At the r2SCAN level, a (0001) slab of Fe₂Ga₃ (No. 164) (19.5 Å thick) shows a surface energy γ of 1.76 J/m2.

At the r2SCAN+rVV10 level, a (110) slab of B2 ThTe shows a surface energy γ of 1.11 J/m2.

At the r2SCAN level, a (112) slab of Zr₂Ge₃ (No. 59) shows a surface energy γ of 1.27 J/m2.

At the MACE-MPA-0 (machine-learned potential) level, the (101) surface of V4SiSb2 (I4/mcm) (10.5 Å film) shows a surface energy γ of 1.42 J/m2.

According to r2SCAN+rVV10, a (102) slab of CsI₃ (No. 62) has a surface energy γ of 0.20 J/m2.

According to r2SCAN, the (001) surface of BaCuP2O7 (P-1) (ending in BaO over PO2) has a surface energy γ of 0.69 J/m2.

According to r2SCAN, a (118) slab of Mo₃Mn (No. 123) has a surface energy γ of 2.76 J/m2.

According to r2SCAN, a (111) slab of SrPd₂Ga₂ (No. 129) has a surface energy γ of 1.02 J/m2.

At the HSE06 level, a (001) slab of FeSeS (No. 198) (11.0 Å thick) shows a surface energy γ of 0.92 J/m2.

According to r2SCAN, the (100) surface of forsterite (Mg2SiO4) (Pnma) has a surface energy γ of 1.20 J/m2.

At the r2SCAN level, a (211) slab of TiSb₁₂O₂₀ (No. 197) shows a surface energy γ of 0.26 J/m2.

According to r2SCAN, a (11-21) slab of YOs₃Be₂Al₆ (No. 191) has a surface energy γ of 1.80 J/m2.

At the r2SCAN level, the (11-22) surface of Zr5Al3C (P63/mcm) shows a surface energy γ of 1.85 J/m2.

According to r2SCAN, a (33-1) slab of GaAl₂N₃ (No. 9) has a surface energy γ of 2.33 J/m2.

At the r2SCAN level, a (100) slab of vlodavetsite (Ca₂Al(SO₄)₂ClF₂·4H₂O) (2 H (out of O₂H₂) termination above O, 2 O (out of O₂H₂) and 2 H) shows a surface energy γ of 0.33 J/m2.

At the r2SCAN level, a (001) slab of Ti₄NiAl₁₁ (No. 99) shows a surface energy γ of 1.57 J/m2.